Calculated properties

Q: What does r²SCAN give for ZnMg2AsN (P4/mmm, tetragonal)?
A: The unsigned quadrupole coupling constant (QCC) of Zn is 36.5 MHz, the Zn NQR frequency ν_NQR (highest line) is 10.9 MHz, the Vzz(As) is -6.02 ×10²¹ V/m², the electric field gradient asymmetry η at the arsenic nucleus is 0.00, the unsigned quadrupole coupling constant (QCC) of As is 45.3 MHz and the As NQR frequency ν_NQR (highest line) is 22.7 MHz.

Q: What does r²SCAN give for Nb2CrCo3 (R-3m)?
A: The unsigned quadrupole coupling constant (QCC) of Cr is 6.23 MHz, the Cr NQR frequency ν_NQR (highest line) is 3.31 MHz, the Vzz(Co) is -3.52 ×10²¹ V/m², the electric field gradient asymmetry η at the cobalt nucleus is 0.61, the unsigned quadrupole coupling constant (QCC) of Co is 35.7 MHz and the Co NQR frequency ν_NQR (highest line) is 7.35 MHz.

Q: What does r²SCAN give for GaIn3Pd4Ba2 (P-4m2, tetragonal)?
A: The unsigned quadrupole coupling constant (QCC) of Ga is 12.7 MHz and the Ga NQR frequency ν_NQR (highest line) is 6.35 MHz.

Q: What does r²SCAN give for GaIrLaCa (Amm2, orthorhombic)?
A: The unsigned quadrupole coupling constant (QCC) of La is 24.6 MHz, the La NQR frequency ν_NQR (highest line) is 4.93 MHz, the Vzz(Ga) is 5.40 ×10²¹ V/m², the electric field gradient asymmetry η at the gallium nucleus is 0.03, the unsigned quadrupole coupling constant (QCC) of Ga is 22.3 MHz and the Ga NQR frequency ν_NQR (highest line) is 11.2 MHz.

Task: estimate the r2SCAN+rVV10 result for La4GeSb2 (I-42d, tetragonal).
Answer: unsigned quadrupole coupling constant (QCC) of Ge 25.6 MHz, Ge NQR frequency ν_NQR (highest line) 4.27 MHz, Vzz(Sb) 6.48 ×10²¹ V/m², electric field gradient asymmetry η at the antimony nucleus 0.91, unsigned quadrupole coupling constant (QCC) of Sb 85.0 MHz and Sb NQR frequency ν_NQR (highest line) 22.8 MHz

Task: estimate the r2SCAN+rVV10 result for EuRbSb (P4/nmm, tetragonal).
Answer: unsigned quadrupole coupling constant (QCC) of Eu 98.2 MHz, Eu NQR frequency ν_NQR (highest line) 29.4 MHz, Vzz(Sb) 5.23 ×10²¹ V/m², electric field gradient asymmetry η at the antimony nucleus 0.00, unsigned quadrupole coupling constant (QCC) of Sb 68.6 MHz and Sb NQR frequency ν_NQR (highest line) 20.6 MHz

Task: estimate the r2SCAN+rVV10 result for SrIBr2 (C2/m, monoclinic).
Answer: unsigned quadrupole coupling constant (QCC) of I 2209 MHz and I NQR frequency ν_NQR (highest line) 661 MHz

Q: What does r²SCAN give for ZnRh9V2 (P4/mmm, tetragonal)?
A: The unsigned quadrupole coupling constant (QCC) of Zn is 4.15 MHz and the Zn NQR frequency ν_NQR (highest line) is 1.24 MHz.

Task: estimate the r²SCAN result for CoLa2Sr (R-3m, rhombohedral).
Answer: unsigned quadrupole coupling constant (QCC) of La 11.6 MHz, La NQR frequency ν_NQR (highest line) 2.48 MHz, Vzz(Co) -0.76 ×10²¹ V/m², electric field gradient asymmetry η at the cobalt nucleus 0.00, unsigned quadrupole coupling constant (QCC) of Co 7.67 MHz and Co NQR frequency ν_NQR (highest line) 1.64 MHz

Task: estimate the r²SCAN result for MgBa3Ge2O8 (P-3m1, trigonal).
Answer: unsigned quadrupole coupling constant (QCC) of Ge 31.8 MHz and Ge NQR frequency ν_NQR (highest line) 5.30 MHz

Q: What does r²SCAN give for TaPd14Cu (P4/mmm)?
A: The unsigned quadrupole coupling constant (QCC) of Cu is 5.85 MHz and the Cu NQR frequency ν_NQR (highest line) is 2.92 MHz.

Task: estimate the r²SCAN result for Rh4HfCa2As3 (P-4m2, tetragonal).
Answer: unsigned quadrupole coupling constant (QCC) of Hf 352 MHz and Hf NQR frequency ν_NQR (highest line) 75.5 MHz

Q: What does r2SCAN+rVV10 give for Rb2In2Sb2O (C2/m)?
A: The unsigned quadrupole coupling constant (QCC) of In is 64.4 MHz, the In NQR frequency ν_NQR (highest line) is 10.7 MHz, the Vzz(Sb) is -7.88 ×10²¹ V/m², the electric field gradient asymmetry η at the antimony nucleus is 0.77, the unsigned quadrupole coupling constant (QCC) of Sb is 103 MHz and the Sb NQR frequency ν_NQR (highest line) is 28.4 MHz.

Q: What does r2SCAN+rVV10 give for ZnMgCs2P2 (Ibam, orthorhombic)?
A: The unsigned quadrupole coupling constant (QCC) of Mg is 3.98 MHz, the Mg NQR frequency ν_NQR (highest line) is 1.15 MHz, the Vzz(Zn) is -1.00 ×10²¹ V/m², the electric field gradient asymmetry η at the zinc nucleus is 0.81, the unsigned quadrupole coupling constant (QCC) of Zn is 2.94 MHz and the Zn NQR frequency ν_NQR (highest line) is 0.803 MHz.

Q: What does r2SCAN+rVV10 give for RbZnCl3 (Cmc21)?
A: The unsigned quadrupole coupling constant (QCC) of Zn is 13.2 MHz and the Zn NQR frequency ν_NQR (highest line) is 3.88 MHz.

Task: estimate the r²SCAN result for CaCuSn (P-6m2).
Answer: unsigned quadrupole coupling constant (QCC) of Cu 42.7 MHz, Cu NQR frequency ν_NQR (highest line) 21.4 MHz, Vzz(Sn) 22.3 ×10²¹ V/m² and electric field gradient asymmetry η at the tin nucleus 0.00